{"compound": "MnPtSbO6", "space_group": "Pc", "method": "r2SCAN+U and HSE06", "largest shear thickness coupling k2 [%]": 2.5, "largest clamped film e31f [C/m²]": 0.67, "largest harvesting figure [GPa]": 4.3}
{"compound": "Zn(NH3)CO3", "space_group": "Pna21", "method": "r2SCAN+rVV10 and r2SCAN", "largest shear thickness coupling k2 [%]": 6.0, "largest clamped film e31f [C/m²]": 0.21, "largest harvesting figure [GPa]": 1.1}
{"compound": "δ-GaSe", "space_group": "P63mc", "method": "r2SCAN+rVV10 and r2SCAN", "largest shear thickness coupling k2 [%]": 0.0, "largest clamped film e31f [C/m²]": 0.01, "largest harvesting figure [GPa]": 0}